First-principles data

- BaNd<sub>2</sub>CoO<sub>5</sub> (Immm), element: Co: PBEsol+U+V (U and V by linear response) (remark: 4f moments left out) largest moment of an atom by PBEsol+U+V 2.48 μB